## Ba6Co6O16F in Cm
r²SCAN+U results
energy above hull: 13 meV/atom
density: 5.99 g/cm³

## CdSnF6 in R-3
DFT-HSE06 results
lattice thermal conductivity in its best direction at 300 K by the Boltzmann equation in HSE06: 1.38 W/(m K)